DFT results

Task: estimate the DFT (r2SCAN) result for monoclinic TlCr₅S₈ (#12).
Answer: cell volume (Z = 2) 519.1 Å³

Task: estimate the DFT (r2SCAN) result for triclinic Cs₅KO₂F₂ (#1).
Answer: unit cell volume (10 atoms) 301.1 Å³ and volume per atom 30.11 Å³

Q: What does DFT-PBEsol give for bridgmanite (magnesium metasilicate) (#62)?
A: The conventional cell volume (Z = 4) is 163.8 Å³.

Task: estimate the DFT-PBEsol result for NiO (R-3m).
Answer: unit-cell volume (hexagonal axes) 52.44 Å³ and number of formula units Z 3

Task: estimate the LAK result for tetragonal Cr₂Ga (#139).
Answer: volume of the conventional unit cell (Z = 2) 76.44 Å³ and volume per atom 12.74 Å³

Task: estimate the MS1 result for orthorhombic germanium(IV) sulfide (#58).
Answer: unit cell volume 137.0 Å³ and number of atoms in the cell 6

Task: estimate the r²SCAN+D3(BJ)-ATM result for monoclinic Ga₄ScAlN₆ (#8).
Answer: unit cell volume 278.7 Å³ and number of atoms in the cell 24

Q: What does DFT-PBEsol give for tetragonal SrAlSn₃ (#107)?
A: The unit cell volume (Z = 2) is 280.5 Å³ and the volume per atom is 28.05 Å³.

Task: estimate the DFT-PBE result for hexagonal VW₂N₃ (#187).
Answer: unit cell volume (Z = 1) 59.38 Å³

Q: What does hybrid DFT (HSE06) give for tetragonal MgCdY₆Sn₄ (#123)?
A: The conventional cell volume is 321.2 Å³, the number of formula units Z is 1 and the volume per atom is 26.77 Å³.

Q: What does MACE-MPA-0 (machine-learned potential) give for SrSnV2O8 (P-3m1)?
A: The unit cell volume is 194.5 Å³, the number of formula units Z is 1 and the volume per atom is 16.21 Å³.

Q: What does DFT-PBEsol give for Na3LiH4Se4 (P2)?
A: The unit-cell volume is 270.0 Å³, the number of formula units Z is 1 and the volume per atom is 22.50 Å³.

Q: What does DFT-PBEsol give for SrZn2O3 (Cmc21)?
A: The unit cell volume is 336.5 Å³ and the number of formula units Z is 4.

Q: What does rigid-ion Morse (force field) give for rhombohedral ZnNi₃TiSiO₈ (#160)?
A: The unit-cell volume (hexagonal axes) is 421.6 Å³ and the number of formula units Z is 3.

Q: What does rev-vdW-DF2 give for monoclinic MnZnBr₄ (#10)?
A: The unit-cell volume is 154.9 Å³, the number of atoms in the cell is 6 and the volume per atom is 25.82 Å³.

Q: What does PET-OMAD-S (machine-learned potential) give for BaSrCa2Bi2S (Fmm2)?
A: The unit-cell volume (Z = 4) is 957.6 Å³ and the volume per atom is 34.20 Å³.